First-principles data

Q: What does r2SCAN give for Ir2P (Fm-3m)?
A: The volume of the conventional unit cell is 170.8 Å³ and the number of atoms in the cell is 12.

Q: What does PBEsol give for AgCu2Sn (P-6m2)?
A: The volume of the conventional unit cell (Z = 1) is 69.35 Å³.

Task: estimate the HSEsol result for K2Li2Se4Ti (I-42m).
Answer: volume of the conventional unit cell 573.8 Å³ and number of atoms in the cell 18

Q: What does r2SCAN+SOC give for N2Ru2TiV (Imm2)?
A: The volume of the conventional unit cell (Z = 2) is 134.8 Å³.

Task: estimate the SOGGA11 result for Mg3CdCu2 (P4/mmm).
Answer: volume of the conventional unit cell 111.2 Å³ and number of formula units Z 1

Q: What does PBE give for CuMgO2 (Pm)?
A: The volume of the conventional unit cell (16 atoms) is 198.4 Å³.

Task: estimate the GFN1-xTB (tight binding) result for face-centered cubic iridium.
Answer: volume of the conventional unit cell (4 atoms) 60.91 Å³

Q: What does PET-OMAD-S (machine-learned potential) give for Cu4S3Se5Si2Zn2 (P1)?
A: The volume of the conventional unit cell is 311.5 Å³ and the number of formula units Z is 1.

Q: What does PBEsol give for Co2Ge2La (I4/mmm)?
A: The volume of the conventional unit cell is 165.5 Å³, the number of formula units Z is 2 and the volume per atom is 16.55 Å³.

Task: estimate the LDA result for BiGeSbTe4 (I-4m2).
Answer: volume of the conventional unit cell 436.2 Å³, number of formula units Z 2 and volume per atom 31.16 Å³

Q: What does MACE-MPA-0 (machine-learned potential) give for GaNSc3 (P6_3/mmc)?
A: The volume of the conventional unit cell (Z = 2) is 173.9 Å³.

Q: What does r2SCAN give for AgSr2 (Pnnm)?
A: The volume of the conventional unit cell (Z = 2) is 261.8 Å³.

Q: What does PET-OMAD-S (machine-learned potential) give for B2NP (R3m)?
A: The volume of the conventional unit cell (hexagonal axes, Z = 3) is 104.1 Å³.

Task: estimate the PBEsol result for CaGaN (P4/mmm).
Answer: volume of the conventional unit cell 48.16 Å³ and number of atoms in the cell 3

Q: What does LDA give for lanthanum fluorosulfide (LaSF) (P-6m2)?
A: The volume of the conventional unit cell is 56.22 Å³ and the number of atoms in the cell is 3.

Q: What does PET-OMat-S (machine-learned potential) give for Ag2CdSnSe4 (I-42m)?
A: The volume of the conventional unit cell (16 atoms) is 462.9 Å³ and the volume per atom is 28.93 Å³.

Q: What does r2SCAN give for C15 NaPt2 (Fd-3m)?
A: The volume of the conventional unit cell is 422.9 Å³, the number of atoms in the cell is 24 and the volume per atom is 17.62 Å³.

Q: What does r2SCAN give for europium iron arsenide (EuFe2As2) (I4/mmm)?
A: The volume of the conventional unit cell (Z = 2) is 190.9 Å³.

Task: estimate the PBE result for bismuth oxyfluoride (BiOF) (P4mm).
Answer: volume of the conventional unit cell (18 atoms) 291.4 Å³

Q: What does MACE-MPA-0 (machine-learned potential) give for magnesium orthogermanate (Mg2GeO4) (I-42m)?
A: The volume of the conventional unit cell is 194.2 Å³ and the number of atoms in the cell is 14.

Task: estimate the r2SCAN+rVV10 result for Cs2ZnInBi2 (P-4m2).
Answer: volume of the conventional unit cell 229.7 Å³ and number of atoms in the cell 6

Q: What does r2SCAN give for AsAuNa2 (P4_1)?
A: The volume of the conventional unit cell is 371.5 Å³, the number of formula units Z is 4 and the volume per atom is 23.22 Å³.

Q: What does GFN1-xTB (tight binding) give for copper (Cu) (Fd-3m)?
A: The volume of the conventional unit cell is 355.4 Å³ and the number of atoms in the cell is 24.

Q: What does rev-vdW-DF2 give for SSe5Sn2V (P3m1)?
A: The volume of the conventional unit cell is 213.3 Å³ and the number of formula units Z is 1.